Calculated properties

PET-OMat-S (machine-learned potential) run on Ir3Ni (P4/mmm, No. 123) finished: volume of the unit cell = 54.51 Å³, number of atoms in the cell = 4, volume per atom = 13.63 Å³
DFT-PBEsol run on CaAu3Sn3 (P21/m) finished: unit cell volume (Z = 2) = 320.0 Å³
DFT (LDA) run on GaAlBSb3 (C2221, No. 20) finished: unit cell volume (24 atoms) = 576.7 Å³
hybrid DFT (HSE06) run on HgSb2Se2Cl2 (C2/m, No. 12) finished: cell volume V = 439.5 Å³, number of atoms in the cell = 14
DFT (LDA) run on NaCl-type calcium telluride finished: unit cell volume (8 atoms) = 241.7 Å³
r2SCAN+SOC run on CaMgAu2 (P4/mmm) finished: unit cell volume (Z = 1) = 81.38 Å³
PET-OMat-S (machine-learned potential) run on RbK3In4Sb4H4 (R3m, No. 160) finished: volume of the unit cell (hexagonal axes, 48 atoms) = 1465 Å³, volume per atom = 30.53 Å³
DFT (r2SCAN) run on MgS2 (R-3m, No. 166) finished: cell volume V (hexagonal axes, Z = 3) = 183.5 Å³, volume per atom = 20.39 Å³
r2SCAN+D3(BJ)-ATM run on δ′-LiAl3 finished: volume of the unit cell = 62.94 Å³, number of formula units Z = 1
r2SCAN+rVV10 run on C12H16N2O5S (P-1) finished: unit cell volume (Z = 2) = 660.2 Å³
DFT-PBEsol run on InBiTe2 (Cm, No. 8) finished: unit cell volume (8 atoms) = 264.9 Å³
DFT-PBE run on Ga4AsP3 (P-43m) finished: unit cell volume = 172.2 Å³, number of formula units Z = 1
DFT-PBE run on WMoO6 (Pmm2, No. 25) finished: unit cell volume = 115.4 Å³, number of formula units Z = 1, volume per atom = 14.43 Å³
PET-OMat-S+D3(BJ) (machine-learned potential) run on Al3As2Bi (P3m1, No. 156) finished: conventional cell volume = 153.6 Å³, number of formula units Z = 1
r2SCAN+U run on orthoferrite SmFeO3 (Pnma, No. 62) finished: unit-cell volume = 233.8 Å³, number of atoms in the cell = 20
DFT (r2SCAN) run on Sc4Pt7Ga6 (Im-3m, No. 229) finished: unit cell volume = 558.3 Å³, number of formula units Z = 2
r2SCAN+D4 run on C (R-3m) finished: volume of the unit cell (hexagonal axes) = 108.5 Å³, number of atoms in the cell = 12
MACE-MPA-0 (machine-learned potential) run on NaCeS2 (R-3m) finished: volume of the conventional unit cell (hexagonal axes) = 298.3 Å³, number of atoms in the cell = 12, volume per atom = 24.86 Å³
DFT (r2SCAN) run on MnNi4Al3 (Im-3m) finished: unit cell volume (Z = 2) = 189.4 Å³
DFT (r2SCAN) run on Al2Cr2S5 (R-3m, No. 166) finished: unit cell volume (hexagonal axes, 27 atoms) = 528.7 Å³
MS2 run on L12 CuPt3 (Pm-3m, No. 221) finished: volume of the conventional unit cell = 56.38 Å³, number of formula units Z = 1
DFT (r2SCAN) run on Y4As3Se (Pm-3m, No. 221) finished: unit-cell volume (8 atoms) = 195.5 Å³, volume per atom = 24.44 Å³
DFT (r2SCAN) run on CdSiN2 (I-42d, No. 122) finished: unit-cell volume = 188.2 Å³, number of formula units Z = 4
DFT (r2SCAN) run on CrON (C2/m, No. 12) finished: unit cell volume = 100.7 Å³, number of atoms in the cell = 12
r2SCAN+D4 run on ZrTa2Se6 (P-31m, No. 162) finished: unit cell volume (Z = 1) = 211.6 Å³
DFT (r2SCAN) run on Ba2Mg (Pnma) finished: unit cell volume = 589.4 Å³, number of atoms in the cell = 12
OFR2 run on Sc2LaSi6 (P6/mmm) finished: cell volume (9 atoms) = 164.6 Å³
MACE-MPA-0 (machine-learned potential) run on Sr4Mn4Sn3Ge (I4mm) (remark: not the ground state) finished: volume of the unit cell = 642.0 Å³, number of atoms in the cell = 24
DFT (LDA) run on SnSiO4 (P-421m) finished: cell volume = 114.8 Å³, number of atoms in the cell = 12
HSE06+D3 run on BiSb3S6 (P21/m) finished: unit-cell volume (Z = 2) = 463.0 Å³
DFT-PBEsol run on MgCd2P2 (P-3m1, No. 164) finished: unit cell volume (Z = 1) = 100.6 Å³
AM05 run on HfPdGa (P-62m, No. 189) finished: conventional cell volume = 149.9 Å³, number of formula units Z = 3